At the r2SCAN meta-GGA level, SrPbMgH6 (space group P3m1, no. 156) (+3.6% shear strain between [0001] and [1-100]) shows an absorption edge at α = 10 μm⁻¹ of 3.215 eV, a R at 589 nm of 22.44 %, an index of refraction at 589 nm of 2.800, an optical constant k at λ = 589 nm of 0.000, an index of refraction at 193 nm of 1.475 and an optical constant k at λ = 193 nm of 1.547.
According to r2SCAN+rVV10, from the optical spectrum, Ba2MgBi2F2 (space group P4/nmm, no. 129) has a Drude plasma frequency of 3.87 eV.
At the r2SCAN with HSE06 band edges level, a H(i) center in triclinic CaSi2O5 (in the growth that favours it most) shows a formation energy ΔE_f with the Fermi level at the center of the bandgap of 1.57 eV.
At the DFT (PBEsol) level, Tl2MoO2S2 (space group C2/c, no. 15) shows an atomic volume of 23.3 Å³ per atom.
According to r2SCAN meta-GGA, CsKPtH2 (space group R3m) has an atomic volume of 29.0 Å³ per atom.
At the r2SCAN+rVV10 level, C13H16N4O3 (space group P-1) shows an elastic modulus c45 of 3.7 GPa, an elastic modulus c46 of 2.8 GPa and an elastic modulus c56 of -0.1 GPa.
At the r2SCAN meta-GGA level, the 119Sn Mössbauer spectrum of Pt6CuSn (space group P4/mmm) shows a Sn IS vs. CaSnO3 or SnO2 of 1.33 mm/s, a quadrupolar splitting for Sn of -0.05 mm/s, an EFG V_zz (Sn) of 0.56 ×10²¹ V/m² and an EFG asymmetry parameter η at the Sn site of 0.00.
At the DFT (PBEsol) level, Ru3Al2Si (space group Cmmm, no. 65) (remark: without LO-TO splitting) shows an ω_max(Γ) of 368 cm^-1.
At the r2SCAN+rVV10 level, HfSnS3Te (space group P3m1) (on the lattice of TiSnS3Te) shows a calculated energy band gap of 0.00 eV.
At the r2SCAN meta-GGA level, K4I2O9 (space group P63/mmc) shows a mean Bader charge on potassium atoms of 0.89 e, a mean Bader charge on iodine atoms of 3.51 e and a mean Bader charge on oxygen atoms of -1.18 e.
According to r2SCAN meta-GGA, KSr2F6 (space group Immm, no. 71) has a mean Bader charge on potassium atoms of 0.91 e, a mean Bader charge on strontium atoms of 1.72 e and a mean Bader charge on fluorine atoms of -0.72 e.
At the r2SCAN+U level, double perovskite Sr2CoUO6 (at 600 K) shows an a-axis lattice thermal conductivity of a single 100 nm grain of 1.8 W/(m·K), a κ_L along b in a single 100 nm grain of 1.6 W/(m·K) and a phonon thermal conductivity in the c direction inside one 100 nm grain of 1.7 W/(m·K).
At the r2SCAN meta-GGA level, ScTiIr2 (space group P4/mmm, no. 123) shows a Sc 3d partial density of states at the Fermi level per eV per Sc atom of 0.25, a Ti 3d partial density of states at the Fermi level per eV per Ti atom of 1.35 and an Ir 5d partial density of states at the Fermi level per eV per Ir atom of 0.73.
According to r2SCAN+rVV10 shifted to the HSE06 gap, Sr6Bi3Sb (space group P2_1/c, no. 14) has a calculated onset–gap separation (E_onset − E_gap) of 0.17 eV, a direct-transition absorption onset at α = 10 × 10⁴ cm⁻¹ of 1.80 eV, an α at 589 nm (direct transitions only) of 21 per μm and a photovoltaic efficiency limit of a 0.5 μm film from direct optical transitions of 25.2 %.
According to r2SCAN meta-GGA, La2MgZn4Si3 (space group P-4m2, no. 115) has a plasma energy of 2.64 eV, an rms Fermi velocity ⟨v_F²⟩^(1/2) of 5.07 ×10⁵ m/s, a ρ_0λ product of 38.4 ×10⁻¹⁶ Ω m², a lowest Drude plasma frequency of 2.26 eV, a highest plasma frequency ω_p in any direction of 2.81 eV and an electrical resistivity times electron mean free path (ρ·λ) for transport along the best axis of 35.2 ×10⁻¹⁶ Ω m².
At the r2SCAN meta-GGA level, Au5Cu3 (space group P4/mmm) shows an atomic volume of 15.3 Å³ per atom.